Simulation summary

Compound & Symmetry & Theory & Result \\
\hline
Fe$_{4}$Ni$_{2}$GaGe & P-4m2, #115 & MACE-MPA-0 (machine-learned potential) & unit-cell volume (8 atoms) 96.63 Å³; volume per atom 12.08 Å³ \\
Ru$_{3}$TiAl$_{2}$ & P-3m1, #164 & DFT (PBEsol) & unit-cell volume 80.96 Å³; number of atoms in the cell 6 \\